Ta6InSn in Pm-3 by r2SCAN meta-GGA → magnetization M 0.00 Bohr magnetons per atom
Nb3Ru5B2 in P4/mbm by r2SCAN meta-GGA → magnetization M 0.00 Bohr magnetons per atom
Ti2V5W5 in P3m1 by r2SCAN meta-GGA → magnetization M 0.33 Bohr magnetons per atom
Cs3Ti2Br9 in Cmc21 by r2SCAN+U+rVV10 → magnetization M 0.14 Bohr magnetons per atom
Ti3IrPd2 in P4/mmm by r2SCAN meta-GGA → magnetization M 0.00 Bohr magnetons per atom
Pb2CdPtO6 in Cmmm by r2SCAN meta-GGA → magnetization M 0.01 Bohr magnetons per atom
Fe3Co3Pd4 in P3m1 by r2SCAN+rVV10 → magnetization M 1.58 Bohr magnetons per atom
NiPd5In2 in Cmmm by r2SCAN meta-GGA → magnetization M 0.00 Bohr magnetons per atom
MnZn3 in P63/mmc by r2SCAN meta-GGA → magnetization M 0.91 Bohr magnetons per atom
skutterudite LaOs4Sb12 by MS2 → magnetization M 0.00 Bohr magnetons per atom
CeZnIn in P63/mmc, +2.25% biaxial strain in the (11-20) plane by DFT (PBEsol) → magnetization M 0.29 Bohr magnetons per atom
RhCo(110) in P4/mmm, 9.2 Å film by WC → magnetization M 1.28 Bohr magnetons per atom
SrMnPu2N4 in Cmcm by r2SCAN meta-GGA → magnetization M 0.00 Bohr magnetons per atom
zincblende beryllium telluride by SCAN → magnetization M 0.00 Bohr magnetons per atom
UH2Br2 in C2/m by r2SCAN+rVV10 → magnetization M 0.40 Bohr magnetons per atom
GdTa3O9 in P-1 by r2SCAN meta-GGA → magnetization M 0.00 Bohr magnetons per atom